Calculated properties

Within r2SCAN, La2TaNbN5 (#36) is found to have a magnitude of the Nb quadrupole coupling constant of 52.3 MHz and a highest Nb NQR frequency of 8.64 MHz.
Within r2SCAN+rVV10, RbAg2IBr6 (#1) is found to have a magnitude of the I quadrupole coupling constant of 2416 MHz and a highest I NQR frequency of 723 MHz.
Within r2SCAN+U, SrV4O9 (#85) is found to have a magnitude of the V quadrupole coupling constant of 8.67 MHz and a highest V NQR frequency of 1.78 MHz.
Within r2SCAN, Re3Pd (P63/mmc) is found to have a magnitude of the Pd quadrupole coupling constant of 23.3 MHz and a highest Pd NQR frequency of 6.99 MHz.